Calculated properties

Within r2SCAN+rVV10 with HSE06 band edges, Fm-3m SrF2(111) on P42/nmc HfO2(101) is found to have a valence band step from HfO₂ to SrF₂ of -2.36 eV and a conduction band step from HfO₂ to SrF₂ of 0.405 eV.

BaCu₃O₄ (#65) (at T = 600 K) was studied in DFT (r2SCAN), where its phononic part of the thermal conductivity equals 2.8 W/(m·K), its lattice thermal conductivity κ_pure of isotopically pure material equals 2.9 W/(m·K), its lattice thermal conductivity κ_L for 100 nm grains equals 2.5 W/(m·K), its phononic thermal diffusivity equals 1.1 mm²/s, its volumetric heat capacity at constant volume equals 2.63 MJ/(m³ K) and its heat-capacity-weighted anharmonic linewidth-to-frequency ratio in percent equals 6.3.

the W(110)–HfO₂(001) (baddeleyite type) interface was studied in r2SCAN+rVV10 (remark: this method failed a lab check: a work of adhesion's change between two substrates), where its work of separation equals 2.19 J m⁻², its work of adhesion (capped at twice the metal surface energy) equals 2.19 J m⁻² and its wetting angle θ equals 116 °.

Hf6N (P-31m) was studied in DFT (r2SCAN), where its Hf 5d contribution to N(E_F) in states per eV per Hf atom equals 0.69 and its N 2p contribution to N(E_F) in states per eV per N atom equals 0.066.

Ag2HgSiTeSe3 (Cm) was studied in r2SCAN + spin-orbit coupling (remark: The undoped crystal's own electrons and holes change the coefficient by 10 μV/K or more up to 10¹⁹ per cm³ at 600 K and up to 10²⁰ at 900 K, and the second set's often at heavier doping and lower temperature too. Those values, of which some even have their sign reversed, hang on the gap, and on giving electrons and holes the same relaxation time. r2SCAN usually makes a gap too narrow. HSE06 gives these bands a gap of 0.81 eV), where its Seebeck coefficient along the maximum-conductivity direction at zero doping and T = 300 K equals -223 μV/K, its Seebeck coefficient along the maximum-conductivity direction at zero doping and T = 600 K equals -83 μV/K, its Seebeck coefficient along the maximum-conductivity direction at zero doping and T = 900 K equals -61 μV/K, its 300 K undoped thermopower along the axis of second-highest σ equals -447 μV/K, its 600 K undoped thermopower along the axis of second-highest σ equals -227 μV/K and its 900 K undoped thermopower along the axis of second-highest σ equals -205 μV/K.

A pair made of a copper-for-zinc substitution and a nitrogen-for-oxygen substitution (CuZn–NO) in wurtzite zinc oxide (#186) was studied in DFT (r2SCAN), where its metastable donor level (0/+) above E_v equals 0.18 eV.

Cu₂Zn₃(AsO₄)₄ (#1) was studied in hybrid DFT (HSE06), where its computed band gap equals 2.09 eV.

Ce₃O₄Te (#123) was studied in r2SCAN+U, where its computed fundamental gap including spin–orbit effects equals 0.00 eV.